First-principles data

MACE-MPA-0 (machine-learned potential) run on CaZrIr2 (P4/mmm) finished: c44 = 53.36 GPa, Poisson's ratio (Voigt–Reuss–Hill average) = 0.325, polycrystalline longitudinal elastic wave velocity vl = 4.021 km s⁻¹, vt (polycrystal) = 2.047 km s⁻¹, Debye temperature from elastic constants = 254.6 K
r2SCAN run on Mg2Pd3O8 (C2/m), calculated at 300 K finished: median free path of the heat carriers = 110 nm, median phonon group velocity (heat-carrying modes) = 3.6 km s⁻¹, median relaxation time of heat-carrying phonons = 26 ps
r2SCAN+rVV10 run on AgInTeSe (I212121) (remark: without LO-TO splitting) finished: maximum zone-center phonon frequency (no LO-TO splitting) = 198 cm^-1
r2SCAN+rVV10 run on NbC(100) on a MgRh2O4(100) substrate (remark: this method failed a lab check: work of separation) finished: work per unit area to separate the interface into two free surfaces = 3.25 J m-2
r2SCAN with HSE06 band edges run on FeAs2 (Pnnm), S(As), optimal growth conditions for forming the defect (remark: further charges may be stable) finished: formation energy at the VBM for charge state +1 = -0.35 eV
r2SCAN run on ScAu4In (C2/m) finished: G-modulus = 32.1 GPa, modulus of elasticity = 88.2 GPa, Poisson's ratio = 0.37, crystal density = 14 g/cm^3, inverse volume compressibility = 112 GPa, AU = 2.0
r2SCAN+rVV10 run on RbKZn2BiAs (P3m1) finished: Vzz at the As nucleus = -14.0 ×10²¹ V/m², ηQ(As) = 0.00, modulus of the arsenic nuclear quadrupole coupling e²Qq/h = 105 MHz, highest nuclear quadrupole resonance frequency of arsenic = 52.5 MHz
HSE06 run on K2BaSbH (P4/mmm) finished: computed Eg = 1.12 eV
r2SCAN run on Ni5Ag3 (Cmmm) finished: average QTAIM atomic volume of Ni = 11.8 Å3, average QTAIM atomic volume of Ag = 15.0 Å3
r2SCAN run on YCoB2 (Pnma), calculated at 600 K finished: phonon thermal conductivity along the a axis = 10 W/m-K, κph ∥ b = 12 W/m-K, lattice thermal conductivity along the c axis = 11 W/m-K
r2SCAN+rVV10 run on KSrSc2Zn8 (P6/mmm) finished: E_form = -0.26 eV atom⁻¹
r2SCAN run on Ag7Au5 (C2/m) finished: Re εr at 633 nm wavelength = -16, imaginary part of the relative permittivity at 633 nm = 2.5
r2SCAN with spin–orbit coupling run on YCo4Zn8 (I4/mmm) finished: mL(Co) with spins along the c direction = 0.067 Bohr magnetons, Co orbital magnetic moment (spin quantization axis along a) = 0.069 Bohr magnetons
r2SCAN+rVV10 run on Fr2OsCl6 (Fm-3m) finished: μ_Os = 1.21 Bohr magnetons, μ_Cl = 0.05 Bohr magnetons
r2SCAN run on Ta3Mo4Re2Fe(110) (P4/mmm) finished: work function φ = 4.69 eV
strained cells' levels (r2SCAN, without spin-orbit coupling) run on CaAg2SnS4 (P-42m) finished: deformation potential constant E1 for electrons = 2.6 eV
HSE06 with spin–orbit coupling run on LiYSiO4 (P21/c), electrons finished: 600 K Seebeck coefficient when doped to 1e+18 carriers per cubic centimeter = -514 uV/K, 600 K Seebeck coefficient when doped to 1e+19 carriers per cubic centimeter = -318 uV/K, 600 K Seebeck coefficient when doped to 1e+20 carriers per cubic centimeter = -140 uV/K
HSE06 run on BiScO3 (R3c), Fe(Sc) (remark: further charges may be stable) finished: (2+/0) defect level above the top of the valence band = 0.45 eV, (2+/0) defect level below the bottom of the conduction band = 3.84 eV, (0/−) defect level above the top of the valence band = 2.75 eV, (0/−) defect level below the bottom of the conduction band = 1.54 eV, (−/3−) defect level above the top of the valence band = 3.94 eV, (−/3−) defect level below the bottom of the conduction band = 0.35 eV
r2SCAN run on PbTiO3(011) (Amm2) finished: E_surf = 0.88 J m-2
r2SCAN run on CaSc3Zn4 (P4/mmm) finished: Vzz at the Ca nucleus = -0.32 ×10²¹ V/m², ηQ(Ca) = 0.00, modulus of the calcium nuclear quadrupole coupling e²Qq/h = 0.319 MHz, highest nuclear quadrupole resonance frequency of calcium = 0.068 MHz, Vzz at the Zn nucleus = 1.09 ×10²¹ V/m², ηQ(Zn) = 0.75
r2SCAN run on CsCl-type ScMg finished: Weiss temperature θW = 51 K
r2SCAN run on Lu2Hf2O7 (C2/m) finished: net magnetic moment μ = 0.00 μ_B/atom
LDA run on ZrCoNiIn (F-43m) (remark: doubtful) finished: volume = 14.5 Å3/atom
r2SCAN run on LaGdO2Cl2 (P4mm) finished: distance to the convex hull = 13 meV/atom, cohesive energy (E_coh) = 6.14 eV atom⁻¹, crystal density = 5.95 g/cm^3
r2SCAN run on Sr11EuBi12Cu12S36 (Pm) finished: volume = 22.7 Å3/atom
r2SCAN run on Cu2HgGeTe2S2 (Fmm2) finished: second-order elastic constant C44 = 30.3 GPa, second-order elastic constant C66 = 14.7 GPa
r2SCAN run on La4Co4Ga (C2/m) finished: net magnetic moment μ = 0.00 μ_B/atom
r2SCAN+rVV10 shifted to the HSE06 gap run on CsGdZnS3 (Cmcm) finished: refractive index along the a axis at 589 nm = 2.31, n (E ∥ b, λ = 589 nm) = 2.19, index of refraction for c-polarized light (589 nm) = 2.31
r2SCAN with spin–orbit coupling run on BaSrMgP2 (Cmc21), mobile holes (h⁺) finished: 600 K Seebeck coefficient when doped to 1e+18 carriers per cubic centimeter = 634 uV/K, 600 K Seebeck coefficient when doped to 1e+19 carriers per cubic centimeter = 437 uV/K, 600 K Seebeck coefficient when doped to 1e+20 carriers per cubic centimeter = 250 uV/K, 600 K Seebeck coefficient when doped to 1e+21 carriers per cubic centimeter = 96 uV/K
r2SCAN run on Sc2TeS (P63/mmc), under biaxial strain of -3.6% in the (0001) plane, other dimensions fixed finished: density of states N(E) averaged over approximately EF ± 0.2 eV = 0.288 states/eV per atom, strain energy per atom = 35.13 meV/atom, avg. in-plane stress (+ = tension) = -8.075 GPa
r2SCAN with HSE06 band edges run on BaLa2PdO5 (P4/mbm), Mg on La's site (remark: further charges may be stable) finished: FWHM at 300 K of the luminescence from electron capture by a centre of charge 0 = 0.56 eV
HSE06 run on RbKPbBr4 (I4mm) finished: computed Eg = 2.77 eV